First-principles data

We ran r2SCAN meta-GGA on Sc on Mg's site next to a vacancy of Mg in MgO in Fm-3m and found that its ΔE relative to the closest pair (lowest found, q = -1, d = 4.21 Å) is 0.25 eV.

We ran r2SCAN meta-GGA on LiTaOsSi in F-43m, #216 and found that its cell volume per atom is 13.8 Å³ per atom.

When Y2CrC2 in C2/m, #12 is calculated with r2SCAN meta-GGA, the shear modulus μ is 67.8 GPa, the elastic modulus (E) is 169 GPa, the ν is 0.24, the ρ is 5.16 g/cm^3, the bulk modulus (K) is 110 GPa and the A^U is 0.35.

We ran r2SCAN meta-GGA on La5Ni6 in Cmmm and found that its perceptual lightness L* is 81, its colour parameter a* is 0.00, its b* value is 4 and its CIE 1976 a,b chroma is 4.

We ran r2SCAN+rVV10 on BaAg2AsS4 in I222, #23 and found that its principal EFG component Vzz at the As site is 1.20 ×10²¹ V/m², its electric field gradient asymmetry η at the arsenic nucleus is 0.70, its magnitude of the As quadrupole coupling constant is 9.04 MHz, its highest ν_NQR(As) is 4.87 MHz, its principal EFG component Vzz at the S site is 13.8 ×10²¹ V/m² and its electric field gradient asymmetry η at the sulfur nucleus is 0.68.

When Y6ZnGe2S14 in P3, #143 is calculated with r2SCAN meta-GGA, the electron Fröhlich coupling constant is 1.49, the stabilisation energy of the electron polaron is 54 meV, the effective mass of the electron polaron is 0.93 m_e, the hole Fröhlich coupling constant is 2.05 and the binding energy of the hole polaron is 73 meV.

When BaPd2SnS4 in I-42m, #121 is calculated with r2SCAN meta-GGA (remark: metallic, and in good metals electrons carry most of the heat), the B/G is 2.84, the longitudinal wave velocity is 4.21 km s⁻¹, the transverse speed of sound is 2.06 km s⁻¹, the average elastic wave velocity vm is 2.32 km s⁻¹, the Debye temperature θD is 243 K and the minimum lattice thermal conductivity is 0.58 W m⁻¹ K⁻¹.

When PaNiAg4 in P21/m, #11 is calculated with r2SCAN meta-GGA, the heat of formation is 0.02 eV/atom.

When Ta4GeC2Sb in P-6m2, #187 is calculated with r2SCAN meta-GGA, the electronic density of states at the Fermi level N(EF) is 0.42 per eV per atom.

We ran r2SCAN meta-GGA on Bi2Pd(SeO3)4 in P21/c, #14 and found that its hull distance is 0.0 meV per atom, its crystal binding energy relative to isolated atoms is 3.74 eV/atom, its ρ is 5.71 g/cm^3 and its energy of formation including the spin-orbit interaction is -0.898 eV/atom.

We ran r2SCAN meta-GGA on ZrNbSi in I4/mmm, #139 and found that its Nb–Nb nearest-neighbor distance is 2.71 Å, its minimum niobium–silicon bond distance d_min is 2.75 Å and its minimum zirconium–silicon bond distance d_min is 2.79 Å.

We ran r2SCAN meta-GGA on IrPd4In5 in P4/mmm, #123 and found that its perceptual lightness L* is 72, its colour parameter a* is 5, its b* value is 2 and its CIE 1976 a,b chroma is 5.